First-principles data

CoGa2Ni (space group Pm, monoclinic) | RPA@r2SCAN (remark: doubtful: it includes the strain energy of another functional's geometry) | formation energy per atom -0.16 eV/atom
Cd3TeS2 (space group Fdd2), Te on S's site, site 8a at 0 0 0.14, in the growth that favours it most | r2SCAN+rVV10 with HSE06 band edges | E_f(q = +2, EF = E_VBM) 1.05 eV | E_f(q = 0, EF = E_VBM) 0.06 eV
AgRbBi2S4 (space group C2) | PET-OMAD-S (machine-learned potential) | lowest ω_opt(Γ) (< 0 if imaginary) -49.53 1/cm
Sr2TiSi2O8 (space group P4bm) | r²SCAN | electron occupation of the 3d subshell per titanium atom 2.0 | Ti 3d-band center vs. VBM (occupied states) -2.35 eV | electron occupation of the 3p subshell per silicon atom 0.9 | Si 3p-band center vs. VBM (occupied states) -3.72 eV | electron occupation of the 2p subshell per oxygen atom 5.1 | O 2p-band center vs. VBM (occupied states) -2.01 eV